Ta4Ge3P (C2) was studied in MACE-MPA-0 (machine-learned potential) (remark: doubtful: the cell and its end members may not have kept one structure), where its excess enthalpy over a mechanical mixture of I41md TaGe and I41md TaP equals 22.56 meV per atom.